First-principles data

We ran hybrid DFT (HSE06) on the Al_Ga-Li_i complex in gallium(III) nitride and found that its magnetic moment (q = +1) is 0 μB. We ran hybrid DFT (HSE06) on the Ti_Ga-v_Ga complex in beta-gallia (C2/m) and found that its magnetic moment (q = 0) is 2 μB and its magnetic moment (q = -2) is 0 μB. We ran hybrid DFT (HSE06) on the B_Si-H_i complex in hafnium orthosilicate (I41/amd) and found that its magnetic moment (q = +1) is 1 μB, its magnetic moment (q = 0) is 0 μB and its magnetic moment (q = -2) is 0 μB.